Computed values

| Compound | Space group | System | Theory | H adsorption energy (BEEF-vdW) [eV] |
|---|---|---|---|---|
| MgZr₆Pb | P-6m2 | (0001) surface | BEEF-vdW, on RPBE's structures | -1.18 |